First-principles data

r²SCAN gives Ca2MnS3 in P-3m1 (remark: not the ground state) a unit cell volume of 127.3 Å³ and a number of atoms in the cell of 6. r²SCAN gives ordered Hf0.5Zr0.5O2 in Cmmm, #65 a unit cell volume of 152.5 Å³, a number of atoms in the cell of 12 and a volume per atom of 12.71 Å³. MACE-MPA-0 (machine-learned potential) predicts that Sc3CuS3Te2 in P-62m has a unit cell volume (9 atoms) of 298.8 Å³ and a volume per atom of 33.20 Å³. r²SCAN predicts that GdAl35N36 in P3m1 has a unit cell volume (72 atoms) of 763.2 Å³. SevenNet-l3i5 (machine-learned potential) gives Zr2FeAs2 in P63/mmc (remark: doubtful: it relaxed to a cell whose proportions differ from the given one's by over 8%) a unit cell volume of 178.6 Å³ and a number of atoms in the cell of 10. r²SCAN predicts that Hf2ZrCN in R3m, #160 has a unit cell volume (hexagonal axes, 15 atoms) of 219.0 Å³. HSE06 predicts that KBr2 in C2/m has a unit cell volume (Z = 4) of 508.8 Å³ and a volume per atom of 42.40 Å³. r²SCAN gives ordered BaScAgTe2.5Se0.5 in Amm2, #38 a unit cell volume of 719.6 Å³, a number of atoms in the cell of 24 and a volume per atom of 29.98 Å³. r²SCAN predicts that SrPuN2 in R-3m has a unit cell volume (hexagonal axes) of 198.1 Å³ and a number of formula units Z of 3. HSE06 predicts that K6NaGeVO8 in P-1, #2 has a unit cell volume of 605.5 Å³ and a number of formula units Z of 2. PBE gives CsCuHfTe3 in Cmcm, #63 a unit cell volume (Z = 4) of 795.6 Å³. r²SCAN predicts that Mg6Cu2In in Immm has a unit cell volume of 709.9 Å³, a number of atoms in the cell of 36 and a volume per atom of 19.72 Å³. MACE-MPA-0 (machine-learned potential) gives Sc2MoO6 in P42/mnm, #136 a unit cell volume of 218.1 Å³ and a number of formula units Z of 2. LDA predicts that TiIn in P4/mmm, #123 has a unit cell volume (2 atoms) of 35.39 Å³. MACE-MPA-0 (machine-learned potential) gives B1 GeC a unit cell volume (Z = 4) of 88.35 Å³. r²SCAN predicts that Sr7Nb6O21 in R-3 has a unit cell volume (hexagonal axes, 102 atoms) of 1356 Å³. r²SCAN+D3(BJ)-ATM predicts that Au2HgSiS3Se in Cm, #8 (remark: doubtful: it relaxed to a cell whose proportions differ from the given one's by over 8%) has a unit cell volume (16 atoms) of 367.8 Å³. SevenNet-l3i5+D3(BJ) (machine-learned potential) predicts that Nb2O5 in Pbam, #55 has a unit cell volume (14 atoms) of 243.3 Å³ and a volume per atom of 17.38 Å³. SevenNet-l3i5+D3(BJ) (machine-learned potential) predicts that AgZn2AlS2O2 in Fmm2, #42 has a unit cell volume (32 atoms) of 507.8 Å³. PET-OMAD-S (machine-learned potential) predicts that MoGe in P-6m2 has a unit cell volume (2 atoms) of 31.05 Å³ and a volume per atom of 15.52 Å³. PBEsol predicts that Ti6ZnSb in Pm-3, #200 has a unit cell volume of 131.0 Å³ and a number of formula units Z of 1. PBEsol gives HfTi5C3 in P31m, #157 a unit cell volume (9 atoms) of 121.5 Å³. PBE+D3(BJ) predicts that VSe2 in P-3m1, #164 (remark: not the ground state) has a unit cell volume (3 atoms) of 56.40 Å³ and a volume per atom of 18.80 Å³. r²SCAN predicts that CaLa2AgAl3Ge2 in Amm2, #38 has a unit cell volume (18 atoms) of 409.0 Å³.